FePdPtZn [I-4m2] by DFT-r2SCAN => calculated electronic band gap Eg with SOC included 0.00 eV
LaPt2Al3 [P6/mmm, #191] by DFT-r2SCAN => calculated electronic band gap Eg with SOC included 0.00 eV
CuAl0.5Rh0.5O2 [R-3m, #166], random alloy by DFT-HSE06 => calculated electronic band gap Eg with SOC included 2.86 eV
Ca2Ga1.5Al0.5O5 [Ima2, #46], random alloy by DFT-HSE06 => calculated electronic band gap Eg with SOC included 4.38 eV, calculated bowing parameter b of the energy gap -0.21 eV
Ti0.975Ce0.025O2 [Pbca], random alloy by DFT-HSE06 => calculated electronic band gap Eg with SOC included 3.79 eV
Mg14GaBi [Amm2, #38] by DFT-r2SCAN => calculated electronic band gap Eg with SOC included 0.00 eV
Pd2Ag4Au5 [C2/m, #12] by DFT-r2SCAN => calculated electronic band gap Eg with SOC included 0.00 eV
Ta8Fe [I4/mmm, #139] by DFT-r2SCAN => calculated electronic band gap Eg with SOC included 0.00 eV
BaAgIn2Sn [Imm2, #44] by DFT-r2SCAN => calculated electronic band gap Eg with SOC included 0.00 eV
MgPdPtZn [I-4m2, #119] by DFT-r2SCAN => calculated electronic band gap Eg with SOC included 0.00 eV
CsRuIrAs2 [I-4m2, #119] by DFT-HSE06 => calculated electronic band gap Eg with SOC included 0.00 eV
Ni15PdSb4 [P4/mmm] by DFT-r2SCAN => calculated electronic band gap Eg with SOC included 0.00 eV
CaCr6Te13O36 [P3, #143] by DFT-HSE06 => calculated electronic band gap Eg with SOC included 3.78 eV
CuIn0.9Sc0.1O2 [R-3m, #166], random alloy by DFT-HSE06 => calculated electronic band gap Eg with SOC included 1.86 eV, smallest direct gap among the calculated k-points 4.42 eV, calculated bowing parameter b of the energy gap 0.64 eV
Sc5Sn2 [C2/c, #15] by DFT-r2SCAN => calculated electronic band gap Eg with SOC included 0.00 eV
CdSnP2 [I-42d, #122] by DFT-HSE06 => calculated band-gap energy with spin-orbit effects included 1.21 eV [expt.: band gap 1.17 eV (chalcopyrite)]
HfRuGa5 [P4/mmm, #123] by DFT-r2SCAN => calculated electronic band gap Eg with SOC included 0.00 eV
Mo0.75W0.25O3 [P21/c], random alloy by DFT-HSE06 => calculated electronic band gap Eg with SOC included 2.75 eV, calculated bowing parameter b of the energy gap 0.32 eV, Eg bowing b including spin-orbit effects 0.37 eV
CaSn5Cl12 [C2/m, #12] by r2SCAN+rVV10 => calculated electronic band gap Eg with SOC included 2.37 eV
LaMgSn [P63/mmc] by DFT-r2SCAN => calculated electronic band gap Eg with SOC included 0.00 eV
Sc0.5Lu1.5O3 [Ia-3], random alloy by DFT-HSE06 => calculated electronic band gap Eg with SOC included 5.39 eV
La4IrS3 [I4/mmm, #139] by r2SCAN+rVV10 => calculated electronic band gap Eg with SOC included 0.00 eV
HfCo3P2 [C2/m] by DFT-r2SCAN => calculated electronic band gap Eg with SOC included 0.00 eV
CuAl0.75B0.25Se2 [I-42d, #122], random alloy by DFT-HSE06 => calculated electronic band gap Eg with SOC included 2.33 eV